crystal, symmetry, theory, result
SnP2S7, C2, HSE06+D3, cell volume (20 atoms) 505.8 Å³; volume per atom 25.29 Å³
MgCd2Se3, Imm2, DFT (PBEsol), unit-cell volume 330.0 Å³; number of formula units Z 2
HfCl4, P2/c, PBE+D3(BJ), conventional cell volume (Z = 2) 272.8 Å³
SrMg2Sb2, I4/mmm, SCAN, volume of the conventional unit cell 291.7 Å³; number of atoms in the cell 10
ordered Hg0.25Zn0.75S0.5Se0.5, Cmm2, r²SCAN-L, cell volume V (16 atoms) 366.1 Å³
Y6C2N, C2/m, PET-OMat-S (machine-learned potential), unit cell volume (18 atoms) 399.4 Å³
RbMnPuO6, P312, r²SCAN+U, unit cell volume (Z = 1) 148.6 Å³
KHgPb, P63/mmc, r2SCAN meta-GGA, unit cell volume 193.0 Å³; number of atoms in the cell 6
CsCl-type YMg, -, DFT (PBE), unit cell volume 54.88 Å³; number of formula units Z 1
Hf3Cu4Zn2, C2/m, r2SCAN meta-GGA, volume of the unit cell (Z = 2) 275.2 Å³
Ba2PtO2F2, I4/mmm, r2SCAN meta-GGA, cell volume 243.4 Å³; number of atoms in the cell 14
BaSnS2, P2_1/c, r²SCAN+rVV10, volume of the conventional unit cell 460.8 Å³; number of formula units Z 4
LiBaCoH6, F-43m, r2SCAN meta-GGA, conventional cell volume 413.3 Å³; number of atoms in the cell 36
half-Heusler HoNiSb, -, OFR2, volume of the unit cell (Z = 4) 244.6 Å³
ordered Sr3Sn0.5Si0.5O, P4/mmm, DFT (PBEsol), unit cell volume 257.1 Å³; number of atoms in the cell 10
LaMg3, Fm-3m, DFT (PBE), unit cell volume (16 atoms) 421.8 Å³; volume per atom 26.36 Å³